compound; method; remark; result
hexagonal AuSn(0001)/hexagonal Ti₂InN(0001), lattice match 2; r2SCAN+rVV10; -; "ideal work of separation 3.72 J m-2; shortest film–substrate distance 2.60 Å; Φ(AuSn) − Φ(Ti₂InN) -0.299 eV"
Hf(0001)–Mo-terminated Mo₃Si(110) interface; r2SCAN+rVV10; this method failed its lab check; "ideal work of separation 4.53 J m-2; work of adhesion Wad (at most 2γ_metal) 4.33 J m-2; wetting angle θ 0 °"
Pnnm Bi2O2S(021) on P-3m1 La2O3(01-11); r2SCAN+rVV10; -; "ideal work of separation 0.82 J m-2; shortest film–substrate distance 2.27 Å; interface dipole (ID) 0.86 eV"
P63/mmc Co(10-10) on C2/m Ni3Sn4(001); r2SCAN+rVV10; -; "ideal work of separation 2.84 J m-2; shortest film–substrate distance 2.31 Å; Φ(Co) − Φ(Ni₃Sn₄) 0.42 eV"
orthorhombic LaYO₃(110)/rhombohedral Ba₃Nb₂O₈(0001); r2SCAN+rVV10; -; "ideal work of separation 1.34 J m-2; shortest film–substrate distance 2.49 Å; interface dipole (ID) 1.68 eV"
rhombohedral Ti₈C₅(011̄2)/rock-salt MgO(100); r2SCAN+rVV10; this method failed a lab check: work of separation; ideal work of separation 2.43 J m-2
tetragonal InGaSb₂(100) [zincblende (110)]/rhombohedral KPrTe₂(101̄4); r2SCAN+rVV10; -; "ideal work of separation 0.48 J m-2; shortest film–substrate distance 3.01 Å; interface dipole (ID) 0.71 eV"
tetragonal BiOF(001)/rhombohedral MoS₂(0001); r2SCAN+rVV10; -; "ideal work of separation 0.37 J m-2; shortest film–substrate distance 3.06 Å; interface dipole (ID) 0.14 eV"
hexagonal NbSe₂(0001)/cubic ErSb(100); r2SCAN+rVV10; -; "ideal work of separation 0.736 J m-2; shortest film–substrate distance 2.93 Å; Φ(NbSe₂) − Φ(ErSb) 1.64 eV"
rhombohedral RbLaSe₂(101̄4)/orthorhombic Ca₂Ge(100); r2SCAN+rVV10; -; "ideal work of separation 0.914 J m-2; shortest film–substrate distance 2.77 Å; interface dipole (ID) 0.101 eV"
monoclinic SrGeO₃(101̄)/orthorhombic Ag₃PS₄(010); r2SCAN+rVV10; -; "ideal work of separation 0.582 J m-2; shortest film–substrate distance 2.42 Å; interface dipole (ID) -0.191 eV"
cubic PbTe(100)/rhombohedral CdCl₂(0001); r2SCAN+rVV10; -; "ideal work of separation 0.24 J m-2; shortest film–substrate distance 3.72 Å; interface dipole (ID) 0.12 eV"